BaHOBr in #186 / r²SCAN+D3(BJ) / ΔE$_{f}$ -2.29 eV atom⁻¹
Nd$_{3}$SiTe$_{2}$ in #71 / r²SCAN+rVV10 / ΔE$_{f}$ -1.48 eV atom⁻¹
Ti$_{5}$Sb$_{3}$ in #62 / r²SCAN / ΔE$_{f}$ -0.56 eV atom⁻¹
MgZrIrMn in #216 / PET-OMat-S (machine-learned potential) / ΔE$_{f}$ -0.34 eV atom⁻¹
scheelite-type PbWO$_{4}$ / GGA-PBE / ΔE$_{f}$ -1.93 eV atom⁻¹ [experimental value: formation enthalpy = -1.9369 eV/atom (tetragonal, 298 K)]
SnSi5 in P3m1 / mBEEF / ΔE$_{f}$ 0.12 eV atom⁻¹
EuB$_{6}$ in #221 / rev-vdW-DF2 / ΔE$_{f}$ -0.49 eV atom⁻¹
Rb$_{2}$BaO$_{2}$ in #60 / r²SCAN / ΔE$_{f}$ -1.71 eV atom⁻¹
Mn$_{2}$IrN in #187 / r²SCAN / ΔE$_{f}$ -0.39 eV atom⁻¹
ferroelectric NaNO$_{2}$ / r²SCAN / ΔE$_{f}$ -0.96 eV atom⁻¹ [experimental value: formation enthalpy = -359 kJ/mol (rhombic, 298 K)]
CaIr$_{4}$In$_{2}$Sn$_{4}$ in #121 / r²SCAN / ΔE$_{f}$ -0.47 eV atom⁻¹
C7H6Cl3NO in P212121 / r²SCAN+rVV10 / ΔE$_{f}$ -0.17 eV atom⁻¹